Simulation summary

optB86b-vdW run on Co2 Fe1 Pt1 (space group P2/m, no. 10) (remark: another spin order may be lower) finished: total spin moment = 6.39 μB per formula unit
r²SCAN run on Bi1 Ca3 O14 Ru4 (space group R-3m, no. 166) finished: net moment = 0.00 μB/formula unit